Calculated properties

When cubic AuRb [No. 221] is calculated with r2SCAN meta-GGA, the net magnetization is 0.00 μB per atom.
We ran DFT (PBE) on tetragonal V₂O₃ [No. 141] and found that its net magnetization is 0.80 μB per atom.
We ran PBEsol+DMFT at 600 K with a fixed double counting on orthorhombic Ir₂Mn [No. 62] (double counting: fixed, kelvin: 600) and found that its minimum of the magnetic-ion character at the VBM and at the CBM (DMFT, 0 if gapless or if the gap is set by a wide band) is 0.0 %.
When CaZn2P2 [P-3m1] is calculated with DFT (PBEsol), the crystal density is 4.171 g/cm3, the mean nearest-neighbour (NN) spacing is 2.506 Å, the unit-cell edge length a is 3.987 Å, the c-axis length is 6.734 Å and the mean Zn-site bond distance (CN = 7) is 2.640 Å. In the lab, CaZn2P2 (P-3m1) shows a = 4.038, c = 6.836 Å (CaAl2Si2 type, X-ray diffraction).